Calculated properties

[DFT-HSE06] Ba2CuWO6 in #139: calculated VBM–CBM gap = 3.71 eV
[DFT-r2SCAN] Cs2In3 in #139: calculated VBM–CBM gap = 0.00 eV
[DFT-HSE06] SrZrF6 in #67, at the lattice parameters of BaZrF6: calculated VBM–CBM gap = 8.50 eV
[evGW0@r²SCAN] Rb2YSbTe4 in #10: calculated VBM–CBM gap = 1.99 eV
[DFT-HSE06] C22H8F8 in #2: calculated VBM–CBM gap = 3.43 eV
[DFT-r2SCAN] VPd2Au in #123: calculated VBM–CBM gap = 0.00 eV
[GW (G₀W₀@r²SCAN)] La2CoMnO6 in #148: calculated VBM–CBM gap = 1.73 eV
[DD-r²SCANH] Hf3SiO8 in #71: calculated VBM–CBM gap = 5.40 eV
[DFT-r2SCAN] La2FeRh3As4 in #115: calculated VBM–CBM gap = 0.00 eV
[DFT-HSE06] C26H24CdF2N8O10 in #2: calculated VBM–CBM gap = 4.17 eV
[DFT-HSE06] Ca5Pb4Al in #123, 2 GPa: calculated VBM–CBM gap = 0.00 eV
[r²SCAN+U] Ca3CoRhO6 in #15: calculated VBM–CBM gap = 0.24 eV